With r2SCAN+U, we obtain for monoclinic Ca2TiNbO6 in P2_1/m, no. 11 a magnetic moment per formula unit of 0.00 μB.
Calculations on cubic Ru2TiGe in Fm-3m, no. 225 with HSE yield a net magnetic moment of 0.00 μB per formula unit.
With GGA-PBE, we obtain for Si4H in P2/m a total spin moment of 0.00 μB/formula unit.
With HSE, we obtain for hexagonal Ca2Mo3O8 in P6_3mc, no. 186 a magnetic moment of 0.00 μB per formula unit.
Calculations on monoclinic Au2BeAl in P2_1, no. 4 with GGA-PBE yield a net moment of 0.00 μB per formula unit.
With r²SCAN, we obtain for monoclinic LiCu5Pt6O12 in P2/m, no. 10 a net moment per formula unit of 0.69 μB.
With r2SCAN+U, we obtain for rhombohedral MnV2O7 in R-3, no. 148 a total spin moment of 0.00 μB/formula unit.
With r²SCAN, we obtain for triclinic CuFePt2F12 in P-1, no. 2 (remark: another spin order may be lower) a total magnetic moment per formula unit of 5.00 μB.
With r²SCAN, we obtain for rhombohedral NaBa7Bi3Se3 in R3, no. 146 a total spin moment of 0.00 μB/formula unit.
Calculations on tetragonal RbK3Mn2F12 in P-4m2, no. 115 with PBE+U (remark: other calculations of this phase find no net moment) yield a net magnetic moment of 5.99 μB/formula unit.
Calculations on τ-MnAl in P4/mmm, no. 123 with HSE (remark: other calculations of this phase find no net moment) yield a magnetic moment of 3.66 μB/formula unit.
With SCAN+rVV10, we obtain for tetragonal HoTiGe in P4/nmm, no. 129 a magnetic moment of 5.22 μB per formula unit.
Calculations on monoclinic Sr2PaVS6 in P2_1/c, no. 14 with r²SCAN yield a net moment of 2.0 μB per formula unit.
With HSE, we obtain for triclinic MnRh4Au in P-1, no. 2 (remark: another spin order may be lower) a magnetic moment of 3.97 μB/formula unit.
Calculations on full-Heusler Ru2VGe with HSE (remark: in its own antiferromagnetic order) yield a net moment of 0.00 μB per formula unit.
Calculations on rhombohedral Ni2FeNbO6 in R3, no. 146 with PBE+U (remark: other calculations of this phase find no net moment) yield a total spin moment of 5.0 μB per formula unit.